r2SCAN+rVV10 predicts that a-Hf-Zr-O (cation ratio Hf:Zr = 62:38) (remark: a learned potential made the glass) has a mass density (ρ) of 7.869 g/cm3, a modulus of elasticity of 141.390 GPa, a mean number of nearest neighbours around a cation of 6.448, an average bond distance of 2.116 Å and a ΔE_form of -3.695 eV/atom. r²SCAN gives La2PdPt3Zn4 (P-4m2) an absorptive part of the interband relative permittivity at 0.5 eV of 83, an absorptive part of the interband relative permittivity at 0.75 eV of 65, an absorptive part of the interband relative permittivity at 1 eV of 39, an absorptive part of the interband relative permittivity at 1.25 eV of 26, an absorptive part of the interband relative permittivity at 1.5 eV of 20 and an absorptive part of the interband relative permittivity at 2 eV of 12.